Simulation summary

We ran r2SCAN+rVV10 with HSE06 band edges on I4mm Pb2ZrTiO6(110) [perovskite (100)] on P63/mmc Na3P(0001) and found that its valence offset (film less substrate) is -2.09 eV.